crystal, space group, theory, first-step mass gain due to Mg uptake [%]
Hf2AlN, R-3m, r²SCAN, 45.8
La6CoPb2, Fm-3m, r²SCAN, 0.8